cubic AlCoCuMn (F-43m) by GGA-PBEsol => elastic Debye temperature 428.1 K
Zr6ScGa2N3 (C2/m) by GGA-PBEsol => elastic Debye temperature 383.1 K
BaBS3 (P1) by r²SCAN => elastic Debye temperature 220.9 K
monoclinic WMoTi6Ge4 (C2/m) by GGA-PBEsol => elastic Debye temperature 408.3 K
tetragonal Pt2HfCa (P4/mmm) by GGA-PBEsol => elastic Debye temperature 224.1 K
hexagonal Ba3As2P (P-62m) by GGA-PBEsol => elastic Debye temperature 196.8 K
tetragonal Sr3AsClBr2 (P4/mmm) by GGA-PBEsol => elastic Debye temperature 239.9 K
monoclinic RuCoZr2Si2 (C2/m) by r²SCAN => elastic Debye temperature 513.9 K
orthorhombic RuAlTi (Pmma), (2,2) superlattice by GGA-PBEsol => elastic Debye temperature 426.8 K